Calculated properties

Calculations on K$_{2}$CoF$_{6}$ [Fm$\bar{3}$m] with r2SCAN+U yield an energy above hull (E$_{hull}$) of 0.0 meV atom⁻¹ and a density of 3.18 g/cc.

Calculations on MnCr$_{2}$HfS$_{6}$ [R3] with DFT (r2SCAN) yield an energy above hull (E$_{hull}$) of 101 meV atom⁻¹, a cohesive energy of 4.65 eV/atom, a density of 4.73 g/cc and a formation energy per atom including spin-orbit coupling of -1.215 eV/atom.